Simulation summary

Within DFT-PBE, titanium oxide (TiO₂) (Fd3̄m) is found to have a unit-cell volume (24 atoms) of 593.5 Å³.
intermetallic Ti₇Ru (I4/mmm) was studied in r2SCAN-L, where its unit-cell volume equals 262.6 Å³ and its number of formula units Z equals 2.
MgDy2S3 (P-3m1) was studied in DFT-HSE06, where its unit-cell volume equals 130.0 Å³ and its number of formula units Z equals 1.
Within optB88-vdW, Mg2NiAu3 (R-3m) is found to have a unit-cell volume (hexagonal axes, Z = 3) of 325.9 Å³ and a volume per atom of 18.11 Å³.